Computed values

crystal & space group & theory & remark & result \\
\hline
Al₂BiSb & I4̄2d, no. 122 & r2SCAN and r2SCAN+rVV10 & signs depend on the cell's orientation & EO coefficient r41 2.06 pm/V; EO coefficient r63 2.00 pm/V \\
Ga₇BN₈ & Cm, no. 8 & r2SCAN & signs depend on the cell's orientation & EO coefficient r11 -0.74 pm/V; EO coefficient r42 -0.49 pm/V; EO coefficient r21 0.47 pm/V; EO coefficient r62 0.38 pm/V; EO coefficient r23 -0.36 pm/V; EO coefficient r31 0.33 pm/V \\
MgGa₂Te₂Se₂ & C2, no. 5 & r2SCAN and r2SCAN+rVV10 & signs depend on the cell's orientation & EO coefficient r12 4.30 pm/V; EO coefficient r43 -4.17 pm/V; EO coefficient r61 3.89 pm/V; EO coefficient r32 -3.33 pm/V; EO coefficient r52 0.77 pm/V; EO coefficient r41 0.75 pm/V \\
BaAu₂SnSe₃S & P1, no. 1 & r2SCAN and r2SCAN+rVV10 & signs depend on the cell's orientation & EO coefficient r23 1.58 pm/V; EO coefficient r53 1.48 pm/V; EO coefficient r21 1.26 pm/V; EO coefficient r62 1.25 pm/V; EO coefficient r52 -1.17 pm/V; EO coefficient r61 0.86 pm/V \\
MgCd₃Te₄ & Amm2, no. 38 & r2SCAN and r2SCAN+rVV10 & signs depend on the cell's orientation & EO coefficient r51 -4.73 pm/V; EO coefficient r13 -4.69 pm/V; EO coefficient r42 4.52 pm/V; EO coefficient r23 4.42 pm/V; EO coefficient r33 -0.01 pm/V \\
Zn₃BeTe₄ & I4̄2m, no. 121 & r2SCAN and r2SCAN+rVV10 & signs depend on the cell's orientation & EO coefficient r63 2.56 pm/V; EO coefficient r41 2.55 pm/V \\
CuBe₂GaSe₄ & I4̄2m, no. 121 & r2SCAN & signs depend on the cell's orientation & EO coefficient r63 -0.78 pm/V; EO coefficient r41 -0.71 pm/V \\